Calculated properties

LDA run on Ba3HfTi2O9 (P-3m1) finished: CBM effective mass = 0.62 m_0
r²SCAN+U run on F3Na2O4SV (P-1) finished: elastic modulus c44 = 37.6 GPa, elastic modulus c55 = 24.9 GPa, elastic modulus c66 = 21.1 GPa, elastic modulus c14 = 3.0 GPa, elastic modulus c15 = 7.2 GPa, elastic modulus c16 = -1.6 GPa
r²SCAN run on Ca2N3V (Cmc21) (remark: has imaginary modes) finished: lowest phonon frequency ω_min (imaginary shown as negative) = -51 1/cm, phonon cut-off frequency ν_max = 887 1/cm, highest Γ-point LO phonon wavenumber = 887 1/cm
r²SCAN run on BPd6Si2 (P-62m) finished: calculated band gap = 0.00 eV